formula & space group & theory & result \\
\hline
orthorhombic MoSSe & Pnnm & rVV10 & cell volume V (12 atoms) 239.4 Å³ \\
trigonal InGeS$_{3}$ & P$\bar{3}$1m & HSE06+D3(BJ) & cell volume V (Z = 2) 213.9 Å³ \\
cubic Al (aluminium) & Fm$\bar{3}$m & PBE+D3 & cell volume V 64.26 Å³; number of atoms in the cell 4 \\
hexagonal Er-Zr-Ru-Pd compound Er$_{3}$Zr$_{3}$RuPd$_{2}$ & P$\bar{6}$2m & DFT (r2SCAN) & cell volume V 199.1 Å³; number of formula units Z 1; volume per atom 22.12 Å³ \\
monoclinic Sn$_{2}$As$_{2}$O$_{7}$ & P2$_{1}$/c & DFT (PBE) & cell volume V 399.6 Å³; number of atoms in the cell 22 \\
orthorhombic calcium tin selenide (Ca$_{2}$SnSe$_{3}$) & Immm & DFT-LDA & cell volume V (12 atoms) 301.2 Å³ \\
monoclinic Ba-Zn-Sn compound Ba$_{3}$Zn$_{4}$Sn$_{2}$ & C2/m & DFT (r2SCAN) & cell volume V (Z = 2) 553.5 Å³; volume per atom 30.75 Å³ \\
tetragonal Nb-V-Cu compound Nb$_{4}$VCu$_{5}$ & P4/mmm & GAM & cell volume V (10 atoms) 149.1 Å³ \\
cubic SrGeCl$_{6}$ & Fm$\bar{3}$m & PBEsol+D3(BJ)-ATM & cell volume V (32 atoms) 1060 Å³; volume per atom 33.12 Å³ \\
monoclinic lanthanum yttrium iridium germanide (LaYIrGe$_{2}$) & C2/m & DFT (r2SCAN) & cell volume V (20 atoms) 461.4 Å³ \\
hexagonal Pt-Pd compound PtPd & P$\bar{6}$m2 & DFT (PBEsol) & cell volume V (2 atoms) 29.68 Å³ \\
hexagonal strontium aluminum nitride (Sr$_{3}$AlN$_{3}$) & P6$_{3}$/m & PET-OMat-S (machine-learned potential) & cell volume V (14 atoms) 273.9 Å³ \\
rhombohedral cadmium mercury selenide (CdHgSe$_{2}$) & R3m & BLYP & cell volume V (hexagonal axes) 770.6 Å³; number of formula units Z 6 \\
rhombohedral Ra$_{2}$SrPoO$_{6}$ & R$\bar{3}$ & DFT (r2SCAN) & cell volume V (hexagonal axes) 522.9 Å³; number of atoms in the cell 30 \\
tetragonal zirconium titanium sulfide (ZrTiS$_{4}$) & I$\bar{4}$m2 & PET-OMat-S (machine-learned potential) & cell volume V 271.3 Å³; number of formula units Z 2; volume per atom 22.61 Å³ \\
BeO & I4/m & hybrid DFT (HSE06) & cell volume V 126.7 Å³; number of atoms in the cell 16; volume per atom 7.916 Å³ \\
monoclinic TaSn$_{2}$S$_{2}$Se$_{4}$ & C2/m & rev-vdW-DF2 & cell volume V 438.4 Å³; number of formula units Z 2 \\
hexagonal TiC$_{2}$ (titanium dicarbide) & P6/mmm & SCAN & cell volume V 23.77 Å³; number of formula units Z 1; volume per atom 7.923 Å³ \\
antifluorite dipotassium hexachloroplatinate & Fm$\bar{3}$m & r²SCAN+rVV10 & cell volume V 901.1 Å³; number of atoms in the cell 36; volume per atom 25.03 Å³ \\
triclinic Cs$_{12}$S$_{3}$I$_{5}$ & P$\bar{1}$ & r²SCAN+rVV10 & cell volume V 1105 Å³; number of atoms in the cell 20 \\
rhombohedral magnesium manganese oxide (MgMnO$_{3}$) & R$\bar{3}$ & DFT (r2SCAN) & cell volume V (hexagonal axes, 30 atoms) 288.6 Å³ \\
orthorhombic lithium copper phosphide (Li$_{2}$CuP) & Cmcm & PET-OMat-S (machine-learned potential) & cell volume V (Z = 4) 235.5 Å³; volume per atom 14.72 Å³ \\
orthorhombic barium bismuth vanadium oxide (Ba$_{2}$BiVO$_{6}$) & Cmc2$_{1}$ & DFT (r2SCAN) & cell volume V 754.0 Å³; number of atoms in the cell 40 \\
rhombohedral gallium aluminum telluride (Ga$_{2}$Al$_{5}$Te$_{10}$) & R3 & r²SCAN+rVV10 & cell volume V (hexagonal axes) 3258 Å³; number of atoms in the cell 102 \\